Computed values

Q: What does PET-MAD-S 1.6 (machine-learned potential) give for Ga$_2$InAlO$_6$ (P$\bar{3}$m1, trigonal)?
A: The conventional cell volume is 106.3 Å³ and the number of formula units Z is 1.

Task: estimate the DFT-r2SCAN result for Th$_3$CN$_2$ (P$\bar{3}$m1, trigonal).
Answer: unit cell volume 108.2 Å³, number of atoms in the cell 6 and volume per atom 18.04 Å³